Computed values

DFT-HSE06 predicts that Li2Ge4O9 [Pca21] has a theoretical least direct gap of 4.89 eV. DFT-r2SCAN predicts that LiBi2 [I4/mmm] has a volume of 26.6 Å³/atom. DFT-HSE06 predicts that RbLiSi2 [Fd-3m] has a theoretical band gap of 1.49 eV. PBE+D3 predicts that a 2D sheet of epsilon-indium(II) selenide (2 layers thick) has a cleavage energy of 0.29 J/m2.